{"formula": "orthorhombic strontium calcium titanium oxide (SrCaTi2O6)", "sg": "Cmcm, No. 63", "xc": "r2SCAN", "volume [Å^3/atom]": 11.6}
{"formula": "monoclinic BiVO4(11-1) covered by orthorhombic BaCO3(001)", "xc": "r2SCAN+rVV10", "work of separation (WoS) [J/m^2]": 0.80, "shortest film–substrate distance [angstrom]": 2.64, "interface dipole (ID) [eV]": -1.74}
{"formula": "YIn3S6", "sg": "P21/m", "case": "at 600 K", "xc": "r2SCAN", "median mean free path of heat-carrying phonons [nm]": 9.0, "median group velocity of heat-carrying phonons [km s⁻¹]": 2.2, "median relaxation time τ of the heat carriers [ps]": 4.0}
{"formula": "cubic actinium manganese chromium oxide (AcMn3Cr4O12)", "sg": "Im-3, No. 204", "xc": "r2SCAN+U", "elastic modulus c11 [GPa]": 391, "elastic modulus c12 [GPa]": 124, "elastic modulus c44 [GPa]": 101}